Calculated properties

Crystal & Functional & Density of states within about 0.2 eV of the Fermi level [states/eV per atom] & Largest spin moment on one atom [μB] & Largest orbital moment on one atom, in size [μB] \\
\hline
D022 Pd3V & PBEsol+SOC & 0.856 & 0.498 & 0.005 \\